When A15 V3Pd (Pm-3n) is calculated with PBEsol+DMFT, the Sommerfeld coefficient γ is 27.380 mJ/(mol K²). When Co–Si–B amorphous alloy (65 at.% Co, 10 at.% Si and 25 at.% B) is calculated with r2SCAN (remark: a learned potential made the glass), the S_vib at T = 300 K is 2.72 k_B per atom and the energy of zero-point motion is 54.8 meV/atom. We ran r2SCAN on Sr2Sn3 (P4/mbm) and found that its energy above the ground-state hull is 54 meV/atom, its E_coh is 3.30 eV/atom, its total density of states (TDOS) at E_F is 0.47 per eV per atom, its unenhanced Sommerfeld coefficient γ is 5.55 mJ/(mol K²), its density ρ is 5.43 g/cm³ and its formation enthalpy with spin-orbit coupling is -0.629 eV/atom. We ran r2SCAN on amorphous Fe78P13Nb9 (remark: a learned potential made the glass; some cells are partly ordered) and found that its S_vib at T = 300 K is 3.48 k_B per atom and its energy of zero-point motion is 38.5 meV/atom. When GaAl3P2As2 (Pmm2) is calculated with r2SCAN, the wavenumber of the lowest-lying optical phonon at the Brillouin zone centre (negative if imaginary) is 89.60 cm-1, the α_V/3 (300 K) is 4.154 10⁻⁶/K, the mean Gruneisen parameter ⟨γ⟩ (300 K) is 0.624, the heat capacity at constant pressure (300 K) is 172.56 J/(mol K) and the absolute entropy at 298.15 K is 197.92 J/(mol K). When Sr2In3Bi2 (C2/m) is calculated with r²SCAN+rVV10, the energy above the ground-state hull is 114 meV/atom, the E_coh is 2.93 eV/atom, the total density of states (TDOS) at E_F is 0.41 per eV per atom, the unenhanced Sommerfeld coefficient γ is 6.86 mJ/(mol K²), the density ρ is 7.02 g/cm³ and the formation enthalpy with spin-orbit coupling is -0.512 eV/atom. We ran r2SCAN on Mg4RhAgAu2 (R-3m) and found that its energy above the ground-state hull is 20 meV/atom, its E_coh is 3.24 eV/atom, its total density of states (TDOS) at E_F is 0.33 per eV per atom, its unenhanced Sommerfeld coefficient γ is 6.32 mJ/(mol K²), its density ρ is 8.70 g/cm³ and its formation enthalpy with spin-orbit coupling is -0.500 eV/atom. When IrFeZnO6 (P-31c) is calculated with r²SCAN+U, the vibrational contribution to the entropy at 50 K is 10.8 J/(mol K), the vibrational contribution to the entropy at 100 K is 41.4 J/(mol K), the vibrational contribution to the entropy at 200 K is 109.8 J/(mol K), the vibrational contribution to the entropy at 298 K is 171.0 J/(mol K), the vibrational contribution to the entropy at 600 K is 306.0 J/(mol K) and the vibrational contribution to the entropy at 1000 K is 414.9 J/(mol K).